Computed values

When RuO4 in I-42m (at 3 GPa) is calculated with HSE06+D3, the volume change is -16.72 %.

When ordered Ga$_{0.625}$Al$_{0.375}$Se$_{0.875}$S$_{0.125}$ in No. 156 (under 0.5 GPa) is calculated with HSE06+D3, the volume change is -2.303 %.